Within DFT-r2SCAN, Al2Ba4NaB8O18Cl3 (P42nm, tetragonal) is found to have a conventional cell volume of 1004 Å³ and a number of atoms in the cell of 72.
TlSi2BTe6 (P1) was studied in HSEsol, where its unit cell volume equals 299.0 Å³ and its number of atoms in the cell equals 10.
wurtzite germanium carbide (P63mc, hexagonal) was studied in DFT (LDA), where its cell volume V (4 atoms) equals 46.90 Å³.
platinum disulphide (Pnnm, orthorhombic) was studied in DFT-PBEsol, where its unit cell volume equals 105.1 Å³ and its number of formula units Z equals 2.
Within DFT-r2SCAN, RuTa2N3 (P-6, hexagonal) is found to have a volume of the conventional unit cell (Z = 1) of 68.03 Å³.
Within DFT-r2SCAN, Ir2CaSr (Pmc21, orthorhombic) is found to have a unit cell volume of 210.7 Å³, a number of formula units Z of 2 and a volume per atom of 26.33 Å³.
Within DFT-HSE06, InRbSeS (P2/m, monoclinic) is found to have a unit cell volume (Z = 2) of 217.0 Å³ and a volume per atom of 27.12 Å³.
In7P2As3Sb2 (R3m, rhombohedral) was studied in DFT-HSE06, where its unit cell volume (hexagonal axes) equals 1237 Å³ and its number of formula units Z equals 3.
Heusler AlPd2Hf was studied in PET-OMAD-S (machine-learned potential), where its unit cell volume equals 256.4 Å³, its number of formula units Z equals 4 and its volume per atom equals 16.02 Å³.
Cu3Ni (Pm-3m, cubic) was studied in DFT-r2SCAN, where its cell volume V equals 44.40 Å³ and its number of atoms in the cell equals 4.
AlGaNSb (P3m1, trigonal) was studied in DFT (LDA), where its unit cell volume equals 71.29 Å³ and its number of atoms in the cell equals 4.
Hg2CuCaF8 (P-1, triclinic) was studied in r2SCAN+U, where its unit cell volume equals 162.7 Å³, its number of atoms in the cell equals 12 and its volume per atom equals 13.56 Å³.
Within vdW-DF-C09, NiO2F (C2221) is found to have a volume of the conventional unit cell of 147.5 Å³ and a number of formula units Z of 4.
Within DFT-PBE, Cd2SnSe2Te (I4/mmm) is found to have a unit-cell volume (12 atoms) of 321.9 Å³.
Within r2SCAN+rVV10, VBr2Cl (Ama2, orthorhombic) is found to have a volume of the unit cell of 422.8 Å³ and a number of atoms in the cell of 16.
RhY2Si2 (P4/mbm, tetragonal) was studied in DFT-PBEsol, where its volume of the unit cell equals 186.3 Å³ and its number of formula units Z equals 2.